DFT results

Calculations on C10H8AgN3O2 (P2/c) with r2SCAN+rVV10 yield an electron effective mass m<sub>e</sub>* at 3° from c of 2.3 m_0, an electron effective mass along b of 3.9 m_0 and an effective mass of electrons at an angle of 3° to the normal of the (100) plane of 8.2 m_0.

Calculations on lithium guanidinate (CH<sub>4</sub>LiN<sub>3</sub>) (P2<sub>1</sub>/c, monoclinic) with r2SCAN+rVV10 yield an electron effective mass along b of 0.71 m_0, an electron effective mass m<sub>e</sub>* at 10° from c of 0.76 m_0 and an effective mass of electrons at an angle of 10° to the normal of the (100) plane of 2.0 m_0.

Calculations on Cs<sub>6</sub>Po<sub>2</sub>Se (Immm, orthorhombic) with r2SCAN+rVV10 yield an electron effective mass along b of 0.31 m_0, an effective electron mass in the a direction of 0.31 m_0 and an electron effective mass m<sub>e</sub>* along the c direction of 0.32 m_0.

Calculations on TlAgTcBr6 (P312) with r2SCAN+rVV10 yield an electron mass m* in the basal (ab) plane of 3.3 m_0 and an electron effective mass m<sub>e</sub>* along the c direction of 25 m_0.

With r2SCAN+rVV10, we obtain for Rb<sub>3</sub>YPu<sub>2</sub>S<sub>6</sub> (C2/m, monoclinic) an electron effective mass along b of 15 m_0.

Calculations on GaSnF<sub>5</sub> (C2/c, monoclinic) with r2SCAN yield an electron effective mass m<sub>e</sub>* along the c direction of 0.54 m_0, an electron effective mass perpendicular to the bc plane of 1.7 m_0 and an electron effective mass along b of 1.9 m_0.

Calculations on YBi<sub>2</sub>TaO<sub>7</sub> (Imma, orthorhombic) with r2SCAN yield an effective electron mass in the a direction of 0.44 m_0, an electron effective mass m<sub>e</sub>* along the c direction of 1.1 m_0 and an electron effective mass along b of 2.1 m_0.

Calculations on Ba<sub>2</sub>SrFe<sub>2</sub>O<sub>6</sub> (I4/mmm, tetragonal) with r2SCAN+U yield an electron mass m* in the basal (ab) plane of 1.2 m_0 and an electron effective mass m<sub>e</sub>* along the c direction of 1.8 m_0.

With r2SCAN+U, we obtain for Sr6Co3FeO12 (C2) a m<sub>e</sub>* at 6° from [10−1] of 15 m_0 and a m<sub>e</sub>* at 15° from [101] of 18 m_0.

With r2SCAN+rVV10, we obtain for PbIn<sub>2</sub>Br<sub>4</sub> (C2/m, monoclinic) an effective mass of electrons at an angle of 11° to the normal of the (100) plane of 0.15 m_0, an electron effective mass along b of 0.22 m_0 and an electron effective mass m<sub>e</sub>* at 11° from c of 0.56 m_0.

With r2SCAN, we obtain for CuSbO3F (P-1) an effective mass of electrons at an angle of 15° to the normal of the (100) plane of 0.35 m_0, an electron mass 15° off the ab-plane normal of 0.38 m_0 and an electron effective mass at 16° from the b axis of 0.40 m_0.

With r2SCAN+rVV10, we obtain for cesium tetrachloropalladate(II) (Cs<sub>2</sub>PdCl<sub>4</sub>) (P4/mmm, tetragonal) an electron mass m* in the basal (ab) plane of 1.1 m_0.

With r2SCAN+U, we obtain for Ni<sub>2</sub>PdF<sub>6</sub> (P-31m, trigonal) an electron mass m* in the basal (ab) plane of 4.1 m_0 and an electron effective mass m<sub>e</sub>* along the c direction of 2.4 m_0.

Calculations on C14H6AgN7O3 (Cm) with r2SCAN+rVV10 yield a m<sub>e</sub>* at 14° from [101] of 1.8 m_0, a m<sub>e</sub>* at 9° from [10−1] of 9.0 m_0 and an electron effective mass along b of 25 m_0.

Calculations on Fr3RhCl6 (#12) with r2SCAN+rVV10 yield an electron mass 19° off the ab-plane normal of 1.1 m_0, an electron effective mass m<sub>e</sub>* at 19° from a of 1.3 m_0 and an electron effective mass along b of 1.4 m_0.

Calculations on Ag<sub>2</sub>CuHF<sub>6</sub> (Pmn2<sub>1</sub>, orthorhombic) with r2SCAN yield an effective electron mass in the a direction of 1.6 m_0, an electron effective mass along b of 6.0 m_0 and an electron effective mass m<sub>e</sub>* along the c direction of 38 m_0.

Calculations on GdO(NO3) (Aem2) with r2SCAN+rVV10 yield an electron effective mass along b of 2.5 m_0, an electron effective mass m<sub>e</sub>* along the c direction of 4.4 m_0 and an effective electron mass in the a direction of 10 m_0.

Calculations on K<sub>2</sub>Ti<sub>2</sub>O<sub>3</sub>Se<sub>2</sub> (C2/m, monoclinic) with r2SCAN yield an electron effective mass along b of 3.2 m_0 and an electron effective mass m<sub>e</sub>* at 2° from a of 4.1 m_0.

Calculations on Cs<sub>2</sub>Hg<sub>2</sub>PdCl<sub>8</sub> (C2/m, monoclinic) with r2SCAN+rVV10 yield an electron effective mass along b of 0.99 m_0 and an effective mass of electrons at an angle of 4° to the normal of the (100) plane of 27 m_0.

With r2SCAN, we obtain for PdInF<sub>6</sub> (P-1, triclinic) an electron effective mass m<sub>e</sub>* at 11° from c of 2.5 m_0, an electron effective mass at 9° from the b axis of 6.5 m_0 and an effective mass of electrons at an angle of 15° to the normal of the (100) plane of 7.7 m_0.

With r2SCAN+U, we obtain for RbCeCr<sub>2</sub>O<sub>8</sub> (C2/m, monoclinic) an electron effective mass along b of 0.91 m_0, an effective electron mass in the a direction of 2.2 m_0 and an effective mass of electrons along the ab-plane normal of 18 m_0.

With r2SCAN+rVV10, we obtain for yttrium diselenide (YSe<sub>2</sub>) (Immm, orthorhombic) an electron effective mass along b of 0.13 m_0, an electron effective mass m<sub>e</sub>* along the c direction of 4.1 m_0 and an effective electron mass in the a direction of 11 m_0.

With r2SCAN, we obtain for K3InNp2O9 (P-3m1) an electron mass m* in the basal (ab) plane of 5.5 m_0 and an electron effective mass m<sub>e</sub>* along the c direction of 8.0 m_0.

With r2SCAN, we obtain for Cd2Os(CN)6 (P-31m) an electron mass m* in the basal (ab) plane of 0.69 m_0 and an electron effective mass m<sub>e</sub>* along the c direction of 0.82 m_0.

Calculations on Sc2O(TeO3)2 (C2/c) with r2SCAN yield an electron effective mass m<sub>e</sub>* at 4° from c of 1.1 m_0, an electron effective mass along b of 2.8 m_0 and an effective mass of electrons at an angle of 4° to the normal of the (100) plane of 6.0 m_0.

With r2SCAN+rVV10, we obtain for calcium metaborate tetrahydrate (Ca[B(OH)<sub>4</sub>]<sub>2</sub>) (P-1, triclinic) a m<sub>e</sub>* at 8° from [1−1−1] of 0.51 m_0, a m<sub>e</sub>* at 9° from [01−1] of 0.53 m_0 and an electron effective mass m<sub>e</sub>* at 7° from a of 0.57 m_0.

With r2SCAN+rVV10, we obtain for RuSiON<sub>5</sub>H<sub>12</sub>F<sub>7</sub> (Pc, monoclinic) an electron effective mass m<sub>e</sub>* at 8° from a of 16 m_0.

With r2SCAN+rVV10, we obtain for Pb<sub>4</sub>Sb<sub>6</sub>S<sub>13</sub> (C2/m, monoclinic) an electron effective mass along b of 0.20 m_0, an electron effective mass m<sub>e</sub>* at 7° from a of 0.78 m_0 and an electron mass 7° off the ab-plane normal of 1.6 m_0.

Calculations on KTl<sub>2</sub>PuF<sub>6</sub> (C2/m, monoclinic) with r2SCAN yield an effective mass of electrons at an angle of 5° to the normal of the (100) plane of 0.35 m_0, an electron effective mass along b of 0.78 m_0 and an electron effective mass m<sub>e</sub>* at 5° from c of 0.84 m_0.

With r2SCAN, we obtain for K<sub>3</sub>Ba<sub>2</sub>PaO<sub>6</sub> (C2/m, monoclinic) an electron effective mass along b of 5.5 m_0, an electron effective mass m<sub>e</sub>* at 3° from a of 5.6 m_0 and an electron mass 3° off the ab-plane normal of 14 m_0.

Calculations on Li<sub>4</sub>FeCrO<sub>6</sub> (P1, triclinic) with r2SCAN+U yield a m<sub>e</sub>* at 14° from [110] of 5.5 m_0, a m<sub>e</sub>* at 20° from [1−11] of 10 m_0 and a m<sub>e</sub>* at 14° from [1−1−1] of 22 m_0.

With r2SCAN+rVV10, we obtain for Rb<sub>2</sub>Tl<sub>2</sub>PbCl<sub>6</sub> (C2/m, monoclinic) an electron effective mass along b of 0.48 m_0, an electron mass 8° off the ab-plane normal of 0.50 m_0 and an electron effective mass m<sub>e</sub>* at 8° from a of 2.2 m_0.